DFT results

* Na2TlSbSe4 (I-42m): PET-OMat-S (machine-learned potential) unit cell volume (16 atoms) 514.8 Å³
* CuPdIn (C2/m): DFT (PBEsol) unit cell volume 184.9 Å³, number of formula units Z 4, volume per atom 15.41 Å³